{"formula": "In2O3-Ga2O3-ZrO2 glass (34.9 mol% In2O3 and 23.8 mol% Ga2O3, balance ZrO2)", "xc": "r2SCAN+rVV10", "remark": "a learned potential made the glass", "phonon entropy at 300 K [k_B per atom]": 2.49, "ZPE [meV per atom]": 65.1}
{"formula": "glassy Ni0.53Ir0.29Si0.05N0.13", "xc": "r²SCAN", "remark": "a learned potential made the glass", "phonon entropy at 300 K [k_B per atom]": 3.67, "ZPE [meV per atom]": 41.1}
{"formula": "glassy Si0.54Y0.4B0.06O1.77", "xc": "r2SCAN+rVV10", "remark": "a learned potential made the glass", "phonon entropy at 300 K [k_B per atom]": 2.02, "ZPE [meV per atom]": 89.2}
{"formula": "glassy Si0.76Sr0.14Al0.05B0.05O1.81", "xc": "r2SCAN+rVV10", "remark": "a learned potential made the glass", "phonon entropy at 300 K [k_B per atom]": 1.89, "ZPE [meV per atom]": 99.3}
{"formula": "glassy Al0.84Nb0.16O1.66", "xc": "r2SCAN+rVV10", "remark": "a learned potential made the glass", "phonon entropy at 300 K [k_B per atom]": 1.67, "ZPE [meV per atom]": 87.6}
{"formula": "glassy Zn0.69Sn0.24Al0.07O1.275", "xc": "r2SCAN+rVV10", "remark": "a learned potential made the glass", "phonon entropy at 300 K [k_B per atom]": 2.61, "ZPE [meV per atom]": 63.1}
{"formula": "glassy hafnium aluminum zirconium silicon oxynitride (Al/(Hf+Al+Zr+Si) = 0.2, Zr/(Hf+Al+Zr+Si) = 0.14, Si/(Hf+Al+Zr+Si) = 0.06, N/(N+O) = 0.49)", "xc": "r2SCAN+rVV10", "remark": "a learned potential made the glass", "phonon entropy at 300 K [k_B per atom]": 2.24, "ZPE [meV per atom]": 74.3}
{"formula": "glassy Hf0.79Ti0.21O2", "xc": "r2SCAN+rVV10", "remark": "a learned potential made the glass", "phonon entropy at 300 K [k_B per atom]": 2.36, "ZPE [meV per atom]": 69.2}
{"formula": "amorphous Ge16Se84", "xc": "r2SCAN+rVV10", "remark": "a learned potential made the glass", "phonon entropy at 300 K [k_B per atom]": 5.11, "ZPE [meV per atom]": 26.5}
{"formula": "melt-quenched amorphous W0.59Mo0.31B0.1", "xc": "r²SCAN", "remark": "a learned potential made the glass; some cells are partly ordered", "phonon entropy at 300 K [k_B per atom]": 4.02, "ZPE [meV per atom]": 35.1}
{"formula": "glassy Sn0.8In0.12Si0.08O1.94", "xc": "r2SCAN+rVV10", "remark": "a learned potential made the glass", "phonon entropy at 300 K [k_B per atom]": 2.33, "ZPE [meV per atom]": 71.0}
{"formula": "glassy silicon aluminum oxynitride (Al/(Si+Al) = 0.13, N/(N+O) = 0.43)", "xc": "r2SCAN+rVV10", "remark": "a learned potential made the glass", "phonon entropy at 300 K [k_B per atom]": 1.42, "ZPE [meV per atom]": 106}
{"formula": "glassy Al0.76Y0.12Zr0.12O1.56", "xc": "r2SCAN+rVV10", "remark": "a learned potential made the glass", "phonon entropy at 300 K [k_B per atom]": 1.79, "ZPE [meV per atom]": 84.5}
{"formula": "glassy Ga0.08Ge0.12Sb0.14Te0.66", "xc": "r2SCAN+rVV10", "remark": "a learned potential made the glass", "phonon entropy at 300 K [k_B per atom]": 5.79, "ZPE [meV per atom]": 19.0}
{"formula": "glassy Ge0.5Te0.17Se0.24S0.09", "xc": "r2SCAN+rVV10", "remark": "a learned potential made the glass", "phonon entropy at 300 K [k_B per atom]": 4.86, "ZPE [meV per atom]": 26.5}
{"formula": "glassy Nb0.68La0.32O2.18", "xc": "r2SCAN+rVV10", "remark": "a learned potential made the glass", "phonon entropy at 300 K [k_B per atom]": 2.57, "ZPE [meV per atom]": 66.8}
{"formula": "glassy Zn0.61In0.33W0.06O1.285", "xc": "r2SCAN+rVV10", "remark": "a learned potential made the glass", "phonon entropy at 300 K [k_B per atom]": 2.78, "ZPE [meV per atom]": 59.7}
{"formula": "glassy hafnium aluminum silicon oxynitride (Al/(Hf+Al+Si) = 0.2, Si/(Hf+Al+Si) = 0.15, N/(N+O) = 0.5)", "xc": "r2SCAN+rVV10", "remark": "a learned potential made the glass", "phonon entropy at 300 K [k_B per atom]": 2.18, "ZPE [meV per atom]": 78.0}
{"formula": "amorphous Zn74Si26 oxide", "xc": "r2SCAN+rVV10", "remark": "a learned potential made the glass", "phonon entropy at 300 K [k_B per atom]": 2.47, "ZPE [meV per atom]": 73.5}
{"formula": "glassy Ta0.88Sc0.12O2.38", "xc": "r2SCAN+rVV10", "remark": "a learned potential made the glass", "phonon entropy at 300 K [k_B per atom]": 2.42, "ZPE [meV per atom]": 71.8}
{"formula": "glassy Sn0.47In0.44W0.09O1.87", "xc": "r2SCAN+rVV10", "remark": "a learned potential made the glass", "phonon entropy at 300 K [k_B per atom]": 2.51, "ZPE [meV per atom]": 66.3}
{"formula": "amorphous Si61B39 at 2.450 g/cm³", "xc": "r2SCAN+rVV10", "remark": "a learned potential made the glass", "phonon entropy at 300 K [k_B per atom]": 1.89, "ZPE [meV per atom]": 79.8}
{"formula": "amorphous Ge43As9Te25Se23", "xc": "r2SCAN+rVV10", "remark": "a learned potential made the glass", "phonon entropy at 300 K [k_B per atom]": 5.04, "ZPE [meV per atom]": 24.7}
{"formula": "glassy Sb0.25Se0.44S0.31", "xc": "r2SCAN+rVV10", "remark": "a learned potential made the glass", "phonon entropy at 300 K [k_B per atom]": 4.92, "ZPE [meV per atom]": 28.0}
{"formula": "glassy silicon barium oxynitride (Ba/(Si+Ba) = 0.35, N/(N+O) = 0.55)", "xc": "r2SCAN+rVV10", "remark": "a learned potential made the glass", "phonon entropy at 300 K [k_B per atom]": 2.16, "ZPE [meV per atom]": 88.3}
{"formula": "glassy Hf0.47Ti0.29Lu0.24O1.88", "xc": "r2SCAN+rVV10", "remark": "a learned potential made the glass", "phonon entropy at 300 K [k_B per atom]": 2.42, "ZPE [meV per atom]": 67.9}
{"formula": "melt-quenched amorphous Co0.47Fe0.13Hf0.13B0.27", "xc": "r²SCAN", "remark": "a learned potential made the glass", "phonon entropy at 300 K [k_B per atom]": 3.03, "ZPE [meV per atom]": 51.4}
{"formula": "glassy Ge0.11Sb0.25Se0.64", "xc": "r2SCAN+rVV10", "remark": "a learned potential made the glass", "phonon entropy at 300 K [k_B per atom]": 5.20, "ZPE [meV per atom]": 24.4}
{"formula": "melt-quenched amorphous Zr0.55Co0.45", "xc": "r²SCAN", "remark": "a learned potential made the glass", "phonon entropy at 300 K [k_B per atom]": 4.37, "ZPE [meV per atom]": 27.6}
{"formula": "melt-quenched amorphous Zr0.62Ni0.21Cu0.17", "xc": "r²SCAN", "remark": "a learned potential made the glass", "phonon entropy at 300 K [k_B per atom]": 4.55, "ZPE [meV per atom]": 26.0}
{"formula": "glassy Si–C (47 at.% Si and 53 at.% C, density 2.746 g/cm³)", "xc": "r2SCAN+rVV10", "remark": "a learned potential made the glass", "phonon entropy at 300 K [k_B per atom]": 1.25, "ZPE [meV per atom]": 101}
{"formula": "glassy Si0.88Zr0.12O2", "xc": "r2SCAN+rVV10", "remark": "a learned potential made the glass", "phonon entropy at 300 K [k_B per atom]": 1.80, "ZPE [meV per atom]": 100}